Calculated properties

Q: What does r2SCAN meta-GGA give for BiB3O6 (space group Pca21) (at 600 K)?
A: The lattice thermal conductivity within one 100 nm grain (a) is 2.4 W/(m K), the lattice thermal conductivity within one 100 nm grain (b) is 2.8 W/(m K) and the lattice thermal conductivity within one 100 nm grain (c) is 3.9 W/(m K).

Q: What does r2SCAN meta-GGA give for MgO3Pt (space group R3c) (at a temperature of 600 K)?
A: The lattice thermal conductivity within one 100 nm grain (a) is 9.3 W/(m K), the lattice thermal conductivity within one 100 nm grain (b) is 9.3 W/(m K) and the lattice thermal conductivity within one 100 nm grain (c) is 11 W/(m K).

Task: estimate the r2SCAN meta-GGA result for GaS6Y3 (space group Cmc2_1) (at a temperature of 600 K).
Answer: lattice thermal conductivity within one 100 nm grain (a) 1.5 W/(m K), lattice thermal conductivity within one 100 nm grain (b) 1.2 W/(m K) and lattice thermal conductivity within one 100 nm grain (c) 1.6 W/(m K)

Q: What does r2SCAN meta-GGA give for NiPd3S4 (space group P42/m) (at 600 K)?
A: The lattice thermal conductivity within one 100 nm grain (a) is 6.1 W/(m K), the lattice thermal conductivity within one 100 nm grain (b) is 6.1 W/(m K) and the lattice thermal conductivity within one 100 nm grain (c) is 4.5 W/(m K).

Q: What does r2SCAN+rVV10 give for Rb3NaTh2S6 (space group C2/m) (at 600 K)?
A: The lattice thermal conductivity within one 100 nm grain (a) is 0.78 W/(m K), the lattice thermal conductivity within one 100 nm grain (b) is 0.70 W/(m K) and the lattice thermal conductivity within one 100 nm grain (c) is 0.71 W/(m K).

Q: What does r2SCAN meta-GGA give for magnesium orthotellurate (Mg3TeO6) (space group R3) (at a temperature of 300 K)?
A: The lattice thermal conductivity within one 100 nm grain (a) is 6.9 W/(m K), the lattice thermal conductivity within one 100 nm grain (b) is 6.9 W/(m K) and the lattice thermal conductivity within one 100 nm grain (c) is 6.3 W/(m K).

Q: What does r2SCAN+rVV10 give for Fe2SeS (space group P4mm) (at 600 K)?
A: The lattice thermal conductivity within one 100 nm grain (a) is 2.7 W/(m K), the lattice thermal conductivity within one 100 nm grain (b) is 2.7 W/(m K) and the lattice thermal conductivity within one 100 nm grain (c) is 0.44 W/(m K).

Q: What does r2SCAN meta-GGA give for AgSSeY (space group P2_1) (at a temperature of 300 K)?
A: The lattice thermal conductivity within one 100 nm grain (a) is 0.99 W/(m K), the lattice thermal conductivity within one 100 nm grain (b) is 1.2 W/(m K) and the lattice thermal conductivity within one 100 nm grain (c) is 1.1 W/(m K).

Q: What does r2SCAN meta-GGA give for Cr2MnSe4 (space group C2/m) (at a temperature of 300 K)?
A: The lattice thermal conductivity within one 100 nm grain (a) is 2.1 W/(m K), the lattice thermal conductivity within one 100 nm grain (b) is 4.7 W/(m K) and the lattice thermal conductivity within one 100 nm grain (c) is 3.1 W/(m K).

Task: estimate the r2SCAN meta-GGA result for BrGdMoO4 (space group P-1) (at a temperature of 300 K).
Answer: lattice thermal conductivity within one 100 nm grain (a) 0.97 W/(m K), lattice thermal conductivity within one 100 nm grain (b) 0.79 W/(m K) and lattice thermal conductivity within one 100 nm grain (c) 0.88 W/(m K)

Q: What does r2SCAN+rVV10 give for LuRb2S4Sc (space group P-3m1) (at a temperature of 600 K)?
A: The lattice thermal conductivity within one 100 nm grain (a) is 2.0 W/(m K), the lattice thermal conductivity within one 100 nm grain (b) is 2.0 W/(m K) and the lattice thermal conductivity within one 100 nm grain (c) is 0.80 W/(m K).

Task: estimate the r2SCAN meta-GGA result for BaCaTi2O6 (space group Amm2) (at 600 K).
Answer: lattice thermal conductivity within one 100 nm grain (a) 3.4 W/(m K), lattice thermal conductivity within one 100 nm grain (b) 2.7 W/(m K) and lattice thermal conductivity within one 100 nm grain (c) 2.1 W/(m K)

Q: What does r2SCAN meta-GGA give for AgCuHgS4Sn (space group I-4) (at a temperature of 300 K)?
A: The lattice thermal conductivity within one 100 nm grain (a) is 0.79 W/(m K), the lattice thermal conductivity within one 100 nm grain (b) is 0.79 W/(m K) and the lattice thermal conductivity within one 100 nm grain (c) is 0.60 W/(m K).

Q: What does r2SCAN meta-GGA give for Mg2S2SeZn (space group Cmc2_1) (at a temperature of 300 K)?
A: The lattice thermal conductivity within one 100 nm grain (a) is 4.4 W/(m K), the lattice thermal conductivity within one 100 nm grain (b) is 5.0 W/(m K) and the lattice thermal conductivity within one 100 nm grain (c) is 7.0 W/(m K).

Q: What does r2SCAN+U+rVV10 give for chromic bromide (CrBr3) (space group R-3) (at a temperature of 600 K)?
A: The lattice thermal conductivity within one 100 nm grain (a) is 2.2 W/(m K), the lattice thermal conductivity within one 100 nm grain (b) is 2.2 W/(m K) and the lattice thermal conductivity within one 100 nm grain (c) is 0.34 W/(m K).

Q: What does r2SCAN+rVV10 give for Ba5PtSe4 (space group I4/mmm) (at a temperature of 600 K)?
A: The lattice thermal conductivity within one 100 nm grain (a) is 1.8 W/(m K), the lattice thermal conductivity within one 100 nm grain (b) is 1.8 W/(m K) and the lattice thermal conductivity within one 100 nm grain (c) is 0.89 W/(m K).

Q: What does r2SCAN meta-GGA give for NiCr5S8 (space group P2/m) (at 600 K) (remark: metallic, and in good metals electrons carry most of the heat; the lattice part leaves out scattering by electrons, so may be too high)?
A: The lattice thermal conductivity within one 100 nm grain (a) is 2.0 W/(m K), the lattice thermal conductivity within one 100 nm grain (b) is 2.8 W/(m K) and the lattice thermal conductivity within one 100 nm grain (c) is 1.4 W/(m K).

Task: estimate the r2SCAN meta-GGA result for Ba2Sn (space group Pnma) (at a temperature of 600 K).
Answer: lattice thermal conductivity within one 100 nm grain (a) 0.39 W/(m K), lattice thermal conductivity within one 100 nm grain (b) 0.40 W/(m K) and lattice thermal conductivity within one 100 nm grain (c) 0.43 W/(m K)

Q: What does r2SCAN meta-GGA give for KZn4Sb3O12 (space group R3) (at 600 K)?
A: The lattice thermal conductivity within one 100 nm grain (a) is 1.9 W/(m K), the lattice thermal conductivity within one 100 nm grain (b) is 1.9 W/(m K) and the lattice thermal conductivity within one 100 nm grain (c) is 2.2 W/(m K).

Task: estimate the r2SCAN meta-GGA result for BaSnV2O8 (space group P-3) (at 300 K).
Answer: lattice thermal conductivity within one 100 nm grain (a) 1.3 W/(m K), lattice thermal conductivity within one 100 nm grain (b) 1.3 W/(m K) and lattice thermal conductivity within one 100 nm grain (c) 0.87 W/(m K)

Task: estimate the r2SCAN+rVV10 result for AsCrS3 (space group Pnma) (at a temperature of 300 K).
Answer: lattice thermal conductivity within one 100 nm grain (a) 1.5 W/(m K), lattice thermal conductivity within one 100 nm grain (b) 12 W/(m K) and lattice thermal conductivity within one 100 nm grain (c) 0.89 W/(m K)

Task: estimate the r2SCAN+rVV10 result for Ba2CaGa2P4 (space group C2/m) (at a temperature of 600 K).
Answer: lattice thermal conductivity within one 100 nm grain (a) 0.90 W/(m K), lattice thermal conductivity within one 100 nm grain (b) 1.8 W/(m K) and lattice thermal conductivity within one 100 nm grain (c) 0.83 W/(m K)

Q: What does r2SCAN meta-GGA give for BaO8P2Pt (space group C2/m) (at a temperature of 300 K)?
A: The lattice thermal conductivity within one 100 nm grain (a) is 1.8 W/(m K).

Task: estimate the r2SCAN meta-GGA result for GeO4Sn (space group Cmmm) (at a temperature of 300 K).
Answer: lattice thermal conductivity within one 100 nm grain (a) 18 W/(m K), lattice thermal conductivity within one 100 nm grain (b) 14 W/(m K) and lattice thermal conductivity within one 100 nm grain (c) 23 W/(m K)

Q: What does r2SCAN+rVV10 give for Ba3TlBr (space group P21/m) (at 300 K) (remark: metallic, and in good metals electrons carry most of the heat; the lattice part leaves out scattering by electrons, so may be too high)?
A: The lattice thermal conductivity within one 100 nm grain (a) is 0.41 W/(m K), the lattice thermal conductivity within one 100 nm grain (b) is 0.53 W/(m K) and the lattice thermal conductivity within one 100 nm grain (c) is 0.38 W/(m K).

Task: estimate the r2SCAN+U result for SrMnP2O7 (space group P21/c) (at 300 K).
Answer: lattice thermal conductivity within one 100 nm grain (a) 2.0 W/(m K), lattice thermal conductivity within one 100 nm grain (b) 1.8 W/(m K) and lattice thermal conductivity within one 100 nm grain (c) 1.4 W/(m K)

Q: What does r2SCAN meta-GGA give for AsCa2MgP (space group Cmc2_1) (at a temperature of 300 K)?
A: The lattice thermal conductivity within one 100 nm grain (a) is 3.5 W/(m K), the lattice thermal conductivity within one 100 nm grain (b) is 1.7 W/(m K) and the lattice thermal conductivity within one 100 nm grain (c) is 2.3 W/(m K).

Q: What does r2SCAN+rVV10 give for MnPd2O6 (space group P-31m) (at 600 K)?
A: The lattice thermal conductivity within one 100 nm grain (a) is 40 W/(m K), the lattice thermal conductivity within one 100 nm grain (b) is 40 W/(m K) and the lattice thermal conductivity within one 100 nm grain (c) is 1.9 W/(m K).

Q: What does r2SCAN+U give for CoIn2O6Sn (space group R3) (at a temperature of 300 K)?
A: The lattice thermal conductivity within one 100 nm grain (a) is 5.4 W/(m K), the lattice thermal conductivity within one 100 nm grain (b) is 5.4 W/(m K) and the lattice thermal conductivity within one 100 nm grain (c) is 5.0 W/(m K).

Q: What does r2SCAN meta-GGA give for praseodymium indate (PrInO3) (space group Pnma) (at a temperature of 300 K)?
A: The lattice thermal conductivity within one 100 nm grain (a) is 2.7 W/(m K), the lattice thermal conductivity within one 100 nm grain (b) is 2.6 W/(m K) and the lattice thermal conductivity within one 100 nm grain (c) is 2.8 W/(m K).

Q: What does r2SCAN+U give for CaMn2O4 (space group Pbcm) (at 600 K)?
A: The lattice thermal conductivity within one 100 nm grain (a) is 2.3 W/(m K), the lattice thermal conductivity within one 100 nm grain (b) is 2.5 W/(m K) and the lattice thermal conductivity within one 100 nm grain (c) is 3.5 W/(m K).